Simulation summary

TaTe3 [Cmcm]; r2SCAN+rVV10; modulus of rigidity: 27.3 GPa; E: 67.3 GPa; lateral contraction ratio ν: 0.23; mass per unit volume: 8.71 g/cm3; bulk modulus under hydrostatic loading: 37.2 GPa; Ranganathan–Ostoja-Starzewski anisotropy index: 2.1
SrCaTi2O6 [Pmc2_1], V_Ti center, growth conditions most conducive to defect formation; r2SCAN with HSE06 band edges; formation energy with the Fermi level at midgap: 3.28 eV
Ca2Pd2Ge3 [Cmcm]; DFT (r2SCAN); elastic tensor component C11: 120 GPa; elastic tensor component C12: 58.0 GPa; elastic tensor component C13: 54.3 GPa; elastic tensor component C22: 164 GPa; elastic tensor component C23: 52.0 GPa; elastic tensor component C33: 181 GPa
NaPbVO5 [C2/c]; DFT (r2SCAN); V_zz at the Na nucleus: 1.42 ×10²¹ V/m²; asymmetry parameter of the electric field gradient at Na: 0.84; magnitude of e²qQ/h at the Na site: 3.58 MHz; highest Na NQR frequency: 1.99 MHz; V_zz at the Pb nucleus: -38.3 ×10²¹ V/m²; asymmetry parameter of the electric field gradient at Pb: 0.05